Calculated properties

Q: What does r2SCAN+rVV10 give for Ca2SeS [R-3m]?
A: The cell volume V (hexagonal axes) is 291.2 Å³ and the number of formula units Z is 3.

Task: estimate the MS1 result for ZrPtPb [F-43m].
Answer: unit cell volume (12 atoms) 266.4 Å³

Q: What does PBE give for NaMg2Ta3O10 [P4/mmm]?
A: The conventional cell volume (Z = 1) is 227.3 Å³.

Q: What does rMS-RPBEl give for δ-yttrium(II) hydride?
A: The volume of the unit cell is 142.6 Å³, the number of atoms in the cell is 12 and the volume per atom is 11.88 Å³.

Q: What does r2SCAN give for La2NBi [P4/nmm]?
A: The volume of the conventional unit cell is 222.6 Å³ and the number of formula units Z is 2.

Q: What does PBEsol give for HgGa$_{4}$Sb$_{4}$Te [R3m]?
A: The cell volume (hexagonal axes, Z = 3) is 888.6 Å³.

Q: What does PBE give for ZrPt3Si2Ge2 [Pm]?
A: The unit cell volume is 138.5 Å³ and the number of atoms in the cell is 8.

Q: What does PET-MAD-S 1.6 (machine-learned potential) give for Sc4InN2S [P-6m2]?
A: The unit cell volume is 125.2 Å³ and the number of formula units Z is 1.

Task: estimate the PBEsol result for HfPdAu$_{6}$ [C2].
Answer: volume of the unit cell (48 atoms) 815.1 Å³

Task: estimate the HSE06 result for sodium hydroselenide [P2$_{1}$/m].
Answer: cell volume 118.2 Å³ and number of atoms in the cell 6

Q: What does LDA give for CaSn2Te3 [P-3m1]?
A: The unit cell volume is 184.5 Å³ and the number of atoms in the cell is 6.

Task: estimate the HSE06 result for IrGe [Pnma].
Answer: unit cell volume (Z = 4) 123.2 Å³